Cs₂PtH₆ in #225, holes; r2SCAN + SOC; Seebeck coefficient at 900 K (doping 1e+18 per cm³): 817 μV/K; Seebeck coefficient at 900 K (doping 1e+19 per cm³): 618 μV/K; Seebeck coefficient at 900 K (doping 1e+20 per cm³): 420 μV/K; Seebeck coefficient at 900 K (doping 1e+21 per cm³): 221 μV/K
AgNbTeO₆ in #163, electrons; HSE06 + SOC; Seebeck coefficient at 900 K (doping 1e+18 per cm³): -658 μV/K; Seebeck coefficient at 900 K (doping 1e+19 per cm³): -459 μV/K; Seebeck coefficient at 900 K (doping 1e+20 per cm³): -264 μV/K; Seebeck coefficient at 900 K (doping 1e+21 per cm³): -83 μV/K